First-principles data

Crystal & Symmetry & System & Theory & AIMD crystal volume at 1250 K [Å^3/atom] \\
\hline
orthorhombic InRh₂Si & Pnma, orthorhombic & temperature: 1250, phases: crystal & r2SCAN meta-GGA & 16.35 \\